HfVSi2O7 in C2, at 3 GPa by DFT (PBEsol) → mean atomic volume 11.3 Å3/atom
MgHf3CN3 in Pm-3m by r2SCAN meta-GGA → mean atomic volume 11.5 Å3/atom
SrAsH in P2$_{1}$/m, monoclinic by PET-OMat-S (machine-learned potential) → mean atomic volume 22.6 Å3/atom
Ti$_{3}$Co in Imm2, orthorhombic by DFT (PBEsol) → mean atomic volume 14.8 Å3/atom